With r²SCAN, we obtain for Na6Au2Ga (R-3m) a convex hull distance ΔE_hull of 22 meV/atom, a cohesive energy (E_coh) of 2.00 eV atom⁻¹, a N(EF) of 0.43 per eV per atom, a bare linear specific-heat coefficient γb of 9.18 mJ/(mol K²), a crystal density of 4.42 g/cc and a SOC-corrected formation energy of -0.207 eV atom⁻¹.
Calculations on orthorhombic Ba2Sn3Sb (#69) with r²SCAN yield a convex hull distance ΔE_hull of 111 meV/atom, a cohesive energy (E_coh) of 3.39 eV atom⁻¹, a N(EF) of 0.42 per eV per atom, a bare linear specific-heat coefficient γb of 5.94 mJ/(mol K²), a crystal density of 5.67 g/cc and a SOC-corrected formation energy of -0.656 eV atom⁻¹.
Calculations on orthorhombic SrPd2As (#62) with r²SCAN yield a convex hull distance ΔE_hull of 62 meV/atom, a cohesive energy (E_coh) of 4.04 eV atom⁻¹, a N(EF) of 0.45 per eV per atom, a bare linear specific-heat coefficient γb of 4.24 mJ/(mol K²) and a crystal density of 7.79 g/cc.
Calculations on HfZr3Sn2N2 (P3m1) with r²SCAN yield a convex hull distance ΔE_hull of 92 meV/atom, a cohesive energy (E_coh) of 6.13 eV atom⁻¹, a N(EF) of 0.42 per eV per atom, a bare linear specific-heat coefficient γb of 7.84 mJ/(mol K²), a crystal density of 8.70 g/cc and a SOC-corrected formation energy of -1.191 eV atom⁻¹.
With r2SCAN+rVV10, we obtain for monoclinic Ba3Bi2Sb4 (#12) a convex hull distance ΔE_hull of 93 meV/atom, a cohesive energy (E_coh) of 3.33 eV atom⁻¹, a N(EF) of 0.18 per eV per atom, a bare linear specific-heat coefficient γb of 3.87 mJ/(mol K²), a crystal density of 6.54 g/cc and a SOC-corrected formation energy of -0.791 eV atom⁻¹.
Calculations on tetragonal HfPd5Sb (#123) with r²SCAN yield a convex hull distance ΔE_hull of 26 meV/atom, a cohesive energy (E_coh) of 4.87 eV atom⁻¹, a N(EF) of 0.30 per eV per atom, a bare linear specific-heat coefficient γb of 4.90 mJ/(mol K²), a crystal density of 11.37 g/cc and a SOC-corrected formation energy of -0.665 eV atom⁻¹.
With r²SCAN, we obtain for rhombohedral Sc8CP3S3 (#166) a convex hull distance ΔE_hull of 43 meV/atom, a cohesive energy (E_coh) of 5.59 eV atom⁻¹, a N(EF) of 0.49 per eV per atom, a bare linear specific-heat coefficient γb of 17.4 mJ/(mol K²) and a crystal density of 3.32 g/cc.
Calculations on trigonal YMg2Ag2 (#164) with r²SCAN yield a convex hull distance ΔE_hull of 93 meV/atom, a cohesive energy (E_coh) of 2.82 eV atom⁻¹, a N(EF) of 0.54 per eV per atom, a bare linear specific-heat coefficient γb of 6.35 mJ/(mol K²) and a crystal density of 5.06 g/cc.